Simulation summary

crystal; symmetry; method; single-crystal elastic constant C44 [GPa]; single-crystal elastic constant C55 [GPa]; single-crystal elastic constant C66 [GPa]; single-crystal elastic constant C14 [GPa]; single-crystal elastic constant C15 [GPa]; single-crystal elastic constant C16 [GPa]
triclinic Mn₃(P₂O₇)₂; P1, triclinic; r2SCAN+U; 36.1; 21.9; 44.1; 2.5; 36.5; 6.3